First-principles data

## orthorhombic hafnium copper nitride Hf₂CuN (Cmcm)
DFT-r2SCAN results
Re ε_r at 633 nm wavelength: -1.9
ε″(633 nm): 24